DFT results

r2SCAN+rVV10 gives Cs3Sc2CrTe6 (C2/m) a μ_Cr of 3.23 Bohr magnetons.
r2SCAN meta-GGA gives KAlF4 (potassium aluminium tetrafluoride) (P21/m, #11) an optical permittivity ε_opt of 1.89, a lattice contribution to the permittivity ε_latt of 3.02, an index of refraction (n) of 1.37, a birefringence of 0.011, a reflectivity below the band gap of 0.025 and an optical polarizability of 4.45 Å³ per formula unit.
r2SCAN meta-GGA gives HfZrFeSi2 (C2/m, #12) an EFG Vzz (Hf) of 9.94 ×10²¹ V/m², a quadrupole asymmetry parameter for hafnium of 0.74, an abs(CQ) for Hf of 810 MHz, a highest NQR transition frequency for Hf of 163 MHz, an EFG Vzz (Zr) of -3.03 ×10²¹ V/m² and a quadrupole asymmetry parameter for zirconium of 0.70.
r2SCAN meta-GGA gives LaMo2B6 (Immm, #71) (remark: metallic, and in good metals electrons carry most of the heat) a Pugh's ratio B/G of 1.46, a vl of 8.16 km/s, a vt of 4.89 km/s, an average speed of sound of 5.41 km/s, a Debye characteristic temperature of 730 K and a theoretical minimum κL of 2.1 W/m·K.
r2SCAN meta-GGA gives YAg4 (I4/m) a theoretical bandgap of 0.00 eV.
r2SCAN meta-GGA predicts that Ca2AuZn6 (P-3m1) (remark: elastically unstable) has an elastic tensor component C11 of 94.0 GPa, an elastic tensor component C12 of 46.0 GPa, an elastic tensor component C13 of 60.6 GPa, an elastic tensor component C33 of 94.9 GPa, an elastic tensor component C44 of 25.1 GPa and an elastic tensor component C14 of 27.1 GPa.
r2SCAN meta-GGA gives BiScIrO6 (P-31c, #163) an absolute value of the spin moment μS at the Ir site (SOC included) of 0.93 Bohr magnetons and an absolute value of the spin moment μS at the O site (SOC included) of 0.14 Bohr magnetons.
r2SCAN+U+rVV10 predicts that HgMn4Br8 (R-3m, #166) has an absolute value of the spin moment μS at the Mn site (SOC included) of 4.57 Bohr magnetons and a net spin moment with SOC of 20.00 μB per formula unit.